Simulation summary

1. hexagonal MnAs: rev-vdW-DF2 Mn spin magnetic moment m$_{s}$ 2.71 Bohr magnetons, As spin magnetic moment m$_{s}$ 0.10 Bohr magnetons [experiment: ordered moment = 3.4 μB (NiAs type, for Mn), ordered moment = 0.23 μB (NiAs type, for As, magnitude only, polarized neutron diffraction)]